Simulation summary

orthorhombic Sr4TiRuO8 in Cmmm was studied in r²SCAN-L (remark: other calculations of this phase find no net moment), where its net magnetic moment equals 2.00 μB/formula unit.
tetragonal CoTa2O6 in P42/mnm was studied in HSE06+D3 (remark: D3 may have made this false; in its own antiferromagnetic order), where its net magnetic moment equals 0.00 μB/formula unit.
cubic Cs2IrCl6 in Fm-3m was studied in DFT (PBEsol), where its net magnetic moment equals 1.00 μB/formula unit.
tetragonal Cu3PSe4 in I-42m was studied in DFT (r2SCAN), where its net magnetic moment equals 0.00 μB/formula unit.
Within DFT (LDA), hexagonal Re2N in P63/mmc is found to have a net magnetic moment of 0.00 μB/formula unit.
monoclinic Cs2Na2VO4 in C2/m was studied in DFT (r2SCAN) (remark: another spin order may be lower), where its net magnetic moment equals 1.00 μB/formula unit.
Within RPBE, hexagonal Y2MoN2O2 in P-6m2 (remark: another spin order may be lower) is found to have a net magnetic moment of 0.86 μB/formula unit.
Within DFT (r2SCAN), cubic Ac2Ge3O9 in I23 is found to have a net magnetic moment of 0.00 μB/formula unit.
Within r²SCAN+rVV10, tetragonal NbPt3 in I4/mmm is found to have a net magnetic moment of 0.00 μB/formula unit.
TlCoCl4 in P-1 was studied in r²SCAN+U+rVV10, where its net magnetic moment equals 0.00 μB/formula unit.
Within r²SCAN+U, hexagonal NaFeOF2 in P63/mmc is found to have a net magnetic moment of 0.00 μB/formula unit.
Ba3As6P8 in C2/m was studied in DFT (r2SCAN), where its net magnetic moment equals 0.00 μB/formula unit.
tetragonal Ag2SiP2 in I-42d was studied in DFT (r2SCAN), where its net magnetic moment equals 0.00 μB/formula unit.
Within MVS, tetragonal SmScSi in I4/mmm is found to have a net magnetic moment of 5.95 μB/formula unit.
Within r²SCAN+rVV10, H-phase Ti2AlN is found to have a net magnetic moment of 0.00 μB/formula unit.
Zr6Co16Si7 G phase was studied in DFT (r2SCAN), where its net magnetic moment equals 0.00 μB/formula unit.